With LDA, we obtain for CuIn2AsSe2 (space group I-4m2) a unit cell volume (Z = 2) of 297.1 Å³ and a volume per atom of 24.76 Å³.

With r2SCAN, we obtain for Os2SiO4(PO4)2 (space group C2/c) a unit cell volume (Z = 4) of 930.9 Å³.

Calculations on CsBH4 (space group F-43m) with PET-OMAD-S (machine-learned potential) yield a unit cell volume (Z = 4) of 374.1 Å³ and a volume per atom of 15.59 Å³.

Calculations on HfZrTi2O8 (space group Imm2) with PET-OMat-S+D3(BJ) (machine-learned potential) yield a unit cell volume of 278.4 Å³, a number of atoms in the cell of 24 and a volume per atom of 11.60 Å³.